First-principles data

Q: What does DFT-r2SCAN give for Mg₁₄ScY (space group P4/mmm)?
A: The wavelength (dip in reflectance) is 480 nm and the reflectance (dip in reflectance) is 70 %.

Q: What does DFT-r2SCAN give for Zr₆SiBi₂ (space group P6̄2m)?
A: The wavelength (dip in reflectance) is 460 nm and the reflectance (dip in reflectance) is 34 %.

Task: estimate the DFT-r2SCAN result for Zn₂Au₂CaBa (space group P3̄m1).
Answer: wavelength (dip in reflectance) 690 nm and reflectance (dip in reflectance) 56 %

Task: estimate the DFT-r2SCAN result for Ir₄HfLa₂Ge₃ (space group P4̄m2).
Answer: wavelength (dip in reflectance) 550 nm and reflectance (dip in reflectance) 40 %

Task: estimate the DFT-r2SCAN result for Sn₄Au₃PtCa₂ (space group P4̄m2).
Answer: wavelength (dip in reflectance) 450 nm and reflectance (dip in reflectance) 46 %

Q: What does DFT-r2SCAN give for MgRu2As2 (space group I4/mmm)?
A: The wavelength (dip in reflectance) is 700 nm and the reflectance (dip in reflectance) is 38 %.

Q: What does DFT-r2SCAN give for Ga₄InAu₃Sr₂ (space group P4̄m2)?
A: The wavelength (dip in reflectance) is 670 nm and the reflectance (dip in reflectance) is 57 %.

Q: What does r2SCAN+rVV10 give for LaBaCl₄ (space group C2/c)?
A: The wavelength (dip in reflectance) is 460 nm and the reflectance (dip in reflectance) is 12 %.